At the a model fitted to full electron-phonon transport (PBEsol, on bands fitted to HSE06's) level, HgCd$_2$S$_3$ (space group Cc) shows a peak power factor with electrons of 4.7 μW/(cm K²).